| Compound | Space group | System | Functional | Remark | Result |
|---|---|---|---|---|---|
| trigonal InSc₂N₃ | P3̄m1 | - | r²SCAN | - | lowest q = 0 optical phonon frequency ν_opt (minus sign if imaginary) 124.3 cm^-1; coefficient of linear expansion at 300 K averaged over the three principal axes 8.291 ppm/K; in-plane (⊥ c) coefficient of linear thermal expansion at 300 K 8.088 ppm/K; linear thermal expansion coefficient parallel to the c axis at 300 K 8.696 ppm/K; overall Grueneisen parameter (T = 300 K) 1.848; isobaric heat capacity at 300 K 119.22 J/(mol K) |
| orthorhombic Al₁₀Ir₂Sr | Cmcm | - | r²SCAN | - | E_above_hull 0.0 meV atom⁻¹; crystal binding energy relative to isolated atoms 4.56 eV per atom; electronic density of states at the Fermi level N(EF) 0.14 per eV per atom; Sommerfeld constant without mass enhancement 4.4 mJ/(mol K²); theoretical density 5.73 g cm⁻³; DFT+SOC formation energy -0.551 eV per atom |
| NiAlP | - | (110) film, about 12 Å thick (on the ordered crystal's own axes), with Ga for the outermost Al | PBEsol+DMFT | - | γ 2.034 mJ/(mol K²) |
| tetragonal Mn₄Y₈Ba₅O₂₁ | I4/m | - | r2SCAN+U | - | phonon contribution to the entropy (T = 50 K) 68 J/(mol K); phonon contribution to the entropy (T = 100 K) 247 J/(mol K); phonon contribution to the entropy (T = 200 K) 619 J/(mol K); phonon contribution to the entropy (T = 298 K) 920 J/(mol K); phonon contribution to the entropy (T = 600 K) 1520 J/(mol K); phonon contribution to the entropy (T = 1000 K) 1991 J/(mol K) |
| Y4RhSe2 | Cmcm | - | r2SCAN+rVV10 | - | E_above_hull 52 meV atom⁻¹; crystal binding energy relative to isolated atoms 5.49 eV per atom; electronic density of states at the Fermi level N(EF) 0.53 per eV per atom; Sommerfeld constant without mass enhancement 8.75 mJ/(mol K²); theoretical density 5.80 g cm⁻³ |
| monoclinic C₄H₆CaN₆O₈P₂ | P2₁/c | - | r2SCAN+rVV10 | - | CV at 50 K 70 J/(mol K); CV at 100 K 138 J/(mol K); CV at 200 K 238 J/(mol K); CV at 298 K 319 J/(mol K); CV at 600 K 475 J/(mol K); CV at 1000 K 564 J/(mol K) |
| orthorhombic Nb₂PbF₁₁ | Ibam | - | r²SCAN | - | E_above_hull 35 meV atom⁻¹; crystal binding energy relative to isolated atoms 4.96 eV per atom; electronic density of states at the Fermi level N(EF) 0.10 per eV per atom; Sommerfeld constant without mass enhancement 3.4 mJ/(mol K²); theoretical density 4.54 g cm⁻³; DFT+SOC formation energy -3.122 eV per atom |
| orthorhombic GaNiDy | Pnma | - | r²SCAN | - | E_above_hull 0.0 meV atom⁻¹; electronic density of states at the Fermi level N(EF) 0.57 per eV per atom; Sommerfeld constant without mass enhancement 4.05 mJ/(mol K²); theoretical density 9.16 g cm⁻³ |
| La6ScTe8 | R-3 | - | r2SCAN+rVV10 | - | E_above_hull 86 meV atom⁻¹; crystal binding energy relative to isolated atoms 5.02 eV per atom; electronic density of states at the Fermi level N(EF) 0.40 per eV per atom; Sommerfeld constant without mass enhancement 14.2 mJ/(mol K²); theoretical density 6.35 g cm⁻³; DFT+SOC formation energy -1.702 eV per atom |
| Au₂Al with tin occupying 2 out of 8 aluminum sites | - | - | r²SCAN | it fails the test of stability | relative formation volume -2.66 %; formation enthalpy ΔHf -0.224 eV/atom; energy above competing phases 0.052 eV/atom |
| tetragonal Nb₂Si | I4/mcm | - | r²SCAN | - | E_above_hull 25 meV atom⁻¹; crystal binding energy relative to isolated atoms 6.47 eV per atom; electronic density of states at the Fermi level N(EF) 0.60 per eV per atom; Sommerfeld constant without mass enhancement 4.20 mJ/(mol K²); theoretical density 7.26 g cm⁻³ |
| cubic AlFe₇ | Fm3̄m | - | PBEsol+DMFT | - | γ 192.96 mJ/(mol K²) |
| tetragonal Ir₂VNbCa | I4̄m2 | - | r²SCAN | - | E_above_hull 67 meV atom⁻¹; crystal binding energy relative to isolated atoms 5.98 eV per atom; electronic density of states at the Fermi level N(EF) 0.62 per eV per atom; Sommerfeld constant without mass enhancement 7.25 mJ/(mol K²); theoretical density 9.72 g cm⁻³; cohesive energy per atom with spin-orbit coupling (SOC) 5.66 eV per atom |
| orthorhombic Ni₅Ba₂Ge₃ | Ibam | - | r²SCAN | - | E_above_hull 135 meV atom⁻¹; crystal binding energy relative to isolated atoms 4.19 eV per atom; electronic density of states at the Fermi level N(EF) 0.66 per eV per atom; Sommerfeld constant without mass enhancement 15.6 mJ/(mol K²); theoretical density 6.01 g cm⁻³ |
| tetragonal Zn₃AgCu₂ | P4/mmm | - | r²SCAN | - | E_above_hull 22 meV atom⁻¹; crystal binding energy relative to isolated atoms 2.59 eV per atom; electronic density of states at the Fermi level N(EF) 0.25 per eV per atom; Sommerfeld constant without mass enhancement 3.60 mJ/(mol K²); theoretical density 8.86 g cm⁻³ |
| rhombohedral CrAlIn₂O₆ | R3 | - | r2SCAN+U | - | CV at 50 K 19 J/(mol K); CV at 100 K 60 J/(mol K); CV at 200 K 139 J/(mol K); CV at 298 K 184 J/(mol K); CV at 600 K 229 J/(mol K); CV at 1000 K 242 J/(mol K) |
| tetragonal BiIn₄Mg₅ | P4/mmm | - | r²SCAN | - | E_above_hull 90 meV atom⁻¹; crystal binding energy relative to isolated atoms 2.13 eV per atom; electronic density of states at the Fermi level N(EF) 0.41 per eV per atom; Sommerfeld constant without mass enhancement 9.8 mJ/(mol K²); theoretical density 5.52 g cm⁻³; DFT+SOC formation energy -0.086 eV per atom |
| rhombohedral Sn₃Bi₂Se₆ | R3̄m | - | r2SCAN+rVV10 | - | CV at 50 K 155 J/(mol K); CV at 100 K 232 J/(mol K); CV at 200 K 263 J/(mol K); CV at 298 K 270 J/(mol K); CV at 600 K 273 J/(mol K); CV at 1000 K 274 J/(mol K) |
| monoclinic Ca₄BaSe₅ | C2/m | - | r2SCAN+rVV10 | - | CV at 50 K 87 J/(mol K); CV at 100 K 178 J/(mol K); CV at 200 K 228 J/(mol K); CV at 298 K 239 J/(mol K); CV at 600 K 247 J/(mol K); CV at 1000 K 248 J/(mol K) |
| orthorhombic InSc₅N₆ | Pmmm | - | PBEsol | - | lowest q = 0 optical phonon frequency ν_opt (minus sign if imaginary) 112.9 cm^-1; coefficient of linear expansion at 300 K averaged over the three principal axes 8.300 ppm/K; overall Grueneisen parameter (T = 300 K) 1.834; isobaric heat capacity at 300 K 235.6 J/(mol K); absolute entropy at 298.15 K 206.2 J/(mol K) |
| Ti2MnNiPt2Al2 | P-4m2 | - | r²SCAN | - | E_above_hull 41 meV atom⁻¹; crystal binding energy relative to isolated atoms 5.26 eV per atom; electronic density of states at the Fermi level N(EF) 0.41 per eV per atom; Sommerfeld constant without mass enhancement 7.68 mJ/(mol K²); theoretical density 9.87 g cm⁻³; DFT+SOC formation energy -0.781 eV per atom |
| trigonal Mg₂SrN₂ | P3̄m1 | - | r²SCAN | - | absolute entropy at 298.15 K 97.15 J/(mol K) |
| NiAs-type CoS | P63/mmc | (10-10) surface, 11.4 Å film | PBEsol+DMFT | - | γ 5.146 mJ/(mol K²) |
| hexagonal Ru₆ScAs₄ | P6̄m2 | - | r²SCAN | - | E_above_hull 49 meV atom⁻¹; crystal binding energy relative to isolated atoms 5.28 eV per atom; electronic density of states at the Fermi level N(EF) 0.44 per eV per atom; Sommerfeld constant without mass enhancement 11.3 mJ/(mol K²); theoretical density 9.55 g cm⁻³ |